Simulation summary

Crystal & Symmetry & System & Theory & Remark & Result \\
\hline
FeIrP & F-43m & - & r²SCAN & - & density of states at the Fermi level 0.56 per eV per atom \\
C49-TiSi2 on Si(110), with segregated S & - & - & r²SCAN with HSE06 band edges & this method failed its lab check & Schottky barrier to the conduction band 0.34 eV; Schottky barrier to the valence band 0.78 eV \\
Sn$_{0.619}$Si$_{0.381}$O$_{2}$ & No. 136 & random-alloy phase & HSE & - & computed energy band gap 3.52 eV \\
YScZn2 & P4/mmm & - & r²SCAN & - & Im ε$_{inter}$ at ħω = 3 eV 11; Im ε$_{inter}$ at ħω = 5 eV 5.6 \\
Y$_{3}$Co$_{2}$Ga$_{4}$ & No. 12 & - & r²SCAN & - & avg. Bader vol. (Y) 16.3 Å³; avg. Bader vol. (Co) 17.7 Å³; avg. Bader vol. (Ga) 22.8 Å³ \\
monoclinic GaAlO$_{3}$ & - & H$_{i}$, at the chemical potential limit most favorable to the defect & r²SCAN with HSE06 band edges & further charges may be stable & ΔE$_{f}$(q = +1) with the Fermi energy at the VBM -1.93 eV; ΔE$_{f}$(q = -1) with the Fermi energy at the VBM 6.52 eV \\
C$_{15}$H$_{12}$N$_{4}$O & No. 2 & - & r²SCAN+rVV10 & - & m*$_{DOS}$ (electrons) 7.0 m_e; effective density of states in the conduction band at 300 K 4.6e+20 cm⁻³; energy distance from the lowest conduction band to the next 0.03 eV; m$_{h}$* 9.3 m_e; valence-band density-of-states effective mass 6.4 m_e; N$_{v}$ at 300 K 4.1e+20 cm⁻³ \\
HZO & No. 7 & Ta$_{Hf}$-Ga$_{Hf}$ pair, compositionally ordered alloy & PBE0 & - & metastable (2-/3-) level relative to the valence band maximum 5.67 eV \\